r²SCAN predicts that Ti$_{2}$Be$_{2}$C$_{3}$ (space group P6$_{3}$/mmc) has a plasma energy in r2SCAN of 3.51 eV, a resistivity at 300 K of a square wire 8 nm wide in r2SCAN of 48.2 μΩ cm, a phonon-limited resistivity at 77 K by Ziman's formula in r2SCAN of 1.95 μΩ cm, a Drude lifetime of the electrons at 300 K in r2SCAN of 13.1 fs, a rise of the phonon-limited resistivity with temperature at 300 K of 0.462 % per K and a ratio of the highest to the lowest resistivity by direction in r2SCAN of 1.67.

r²SCAN gives TaNbN (space group P4/nmm) a plasma energy in r2SCAN of 5.44 eV, a resistivity at 300 K of a square wire 8 nm wide in r2SCAN of 25.6 μΩ cm, a phonon-limited resistivity at 77 K by Ziman's formula in r2SCAN of 3.17 μΩ cm, a Drude lifetime of the electrons at 300 K in r2SCAN of 7.2 fs, a rise of the phonon-limited resistivity with temperature at 300 K in r2SCAN of 0.384 % per K and a ratio of the highest to the lowest resistivity by direction in r2SCAN of 5.33.

r²SCAN predicts that Sc$_{5}$AsTe$_{5}$ (space group C2/m) has a plasma energy in r2SCAN of 2.98 eV, a resistivity at 300 K of a square wire 8 nm wide in r2SCAN of 56.9 μΩ cm, a phonon-limited resistivity at 77 K by Ziman's formula in r2SCAN of 6.51 μΩ cm, a Drude lifetime of the electrons at 300 K in r2SCAN of 13.5 fs, a rise of the phonon-limited resistivity with temperature at 300 K in r2SCAN of 0.362 % per K and a ratio of the highest to the lowest resistivity by direction in r2SCAN of 1.35.

r²SCAN predicts that Sc6O5 (space group C2/m) has a plasma energy in r2SCAN of 3.14 eV, a resistivity at 300 K of a square wire 8 nm wide in r2SCAN of 92.0 μΩ cm, a phonon-limited resistivity at 77 K by Ziman's formula in r2SCAN of 8.08 μΩ cm, a Drude lifetime of the electrons at 300 K of 5.81 fs, a rise of the phonon-limited resistivity with temperature at 300 K in r2SCAN of 0.406 % per K and a ratio of the highest to the lowest resistivity by direction in r2SCAN of 1.40.